Calculated properties

B$_{2}$AsP (I$\bar{4}$2d, #122) | r2SCAN+rVV10 | magnetic moment 0.00 μB/formula unit
Ho$_{3}$Ni$_{6}$Al$_{2}$ (Im$\bar{3}$m, #229) | r2SCAN (remark: 4f moments left out) | total magnetic moment 0.00 μB per formula unit
Ti$_{4}$O$_{5}$ (I4/m, #87) | r2SCAN | magnetic moment 0.00 μB per formula unit
CaLaCuSi3 (Fmmm) | r2SCAN | total spin moment per formula unit 0.00 μB
Mg$_{3}$Mn$_{2}$O$_{6}$ (R$\bar{3}$c, #167) | r2SCAN (remark: another spin order may be lower) | net magnetic moment 2.00 μB/formula unit
Sc$_{3}$Mg$_{4}$Al (Immm, #71) | PBEsol | total magnetic moment per formula unit 0.00 μB
Hf$_{2}$ON$_{2}$ (P1, #1) | HSE06 | magnetic moment 0.00 μB per formula unit
TlHgBr$_{3}$ (Pnma, #62) | r2SCAN+rVV10 | net moment per formula unit 0.00 μB
U$_{2}$Pt$_{2}$Sn (P4/mbm, #127) | optPBE-vdW (remark: other calculations of this phase find no net moment) | magnetic moment per formula unit 3.79 μB
Sc$_{11}$Ti$_{8}$Sb$_{8}$Te$_{3}$ (I4/mmm, #139) | PBEsol | total magnetic moment 0.00 μB/formula unit
Y$_{8}$RuIn$_{2}$ (C2/m, #12) | r2SCAN | total magnetic moment 0.00 μB per formula unit
CsLa$_{3}$O$_{5}$ (Pnma, #62) | r2SCAN | total magnetic moment 0.00 μB per formula unit
CsLaNiBr$_{6}$ (P312, #149) | r2SCAN+U+rVV10 | net moment 2.00 μB/formula unit
ScPt4 (P4/m) | r2SCAN | total magnetic moment 0.00 μB per formula unit
Ba(OH)Br·2H$_{2}$O (P4/nmm, #129) | r2SCAN+rVV10 | magnetic moment per formula unit 0.00 μB
FePd5As (P4/mmm) | r2SCAN | magnetic moment per formula unit 0.00 μB